Computed values

MgPd2Sb [Fm-3m] was studied in PET-OMAD-S (machine-learned potential), where its unit-cell volume equals 268.8 Å³ and its number of atoms in the cell equals 16.
CsPbI3 [P4/mbm] was studied in vdW-DF2, where its volume of the unit cell (10 atoms) equals 525.6 Å³ and its volume per atom equals 52.56 Å³.
IrO3F [P-1] was studied in r2SCAN+rVV10, where its unit cell volume equals 372.6 Å³ and its number of atoms in the cell equals 30.
Within DFT-r2SCAN, LuSc3Ir4 [Im-3m] is found to have a unit cell volume of 273.3 Å³, a number of formula units Z of 2 and a volume per atom of 17.08 Å³.
Within MS2, AgGa3As2Te2 [P-4m2] is found to have a unit cell volume (8 atoms) of 210.0 Å³ and a volume per atom of 26.26 Å³.
NaBiS2 [R-3m] was studied in rev-vdW-DF2, where its volume of the conventional unit cell (hexagonal axes, Z = 3) equals 285.2 Å³.
Within DFT-r2SCAN, AuIn5 [P4/mmm] is found to have a unit cell volume of 146.5 Å³ and a number of atoms in the cell of 6.
Within DFT-r2SCAN, PdTlPb6 [P4bm] is found to have a unit cell volume (Z = 2) of 480.5 Å³.
Within MACE-MPA-0 (machine-learned potential), Li2BiGaO4 [P-3m1] is found to have a volume of the unit cell (Z = 1) of 113.3 Å³ and a volume per atom of 14.16 Å³.
Within DFT-PBEsol, BaSrSc4In2Ga2 [Amm2] is found to have a unit cell volume of 541.0 Å³ and a number of formula units Z of 2.
SrAuBi [I41md] was studied in DFT-HSE06, where its unit-cell volume equals 373.4 Å³, its number of formula units Z equals 4 and its volume per atom equals 31.12 Å³.
Within DFT-r2SCAN, Li2IrIn [F-43m] is found to have a volume of the unit cell (Z = 4) of 245.8 Å³ and a volume per atom of 15.36 Å³.
rock-salt ZrN [Fm-3m] was studied in DFT-r2SCAN, where its conventional cell volume equals 96.46 Å³ and its number of atoms in the cell equals 8.
CsKNH5 [Cm] was studied in PET-MAD-S 1.6 (machine-learned potential), where its unit cell volume (16 atoms) equals 287.1 Å³.
KAuSe2 [P4/mbm] was studied in SevenNet-0 (machine-learned potential), where its unit cell volume (8 atoms) equals 232.6 Å³.
V2Mn3CoSn2 [R3m] was studied in DFT-r2SCAN, where its unit-cell volume (hexagonal axes) equals 315.3 Å³ and its number of atoms in the cell equals 24.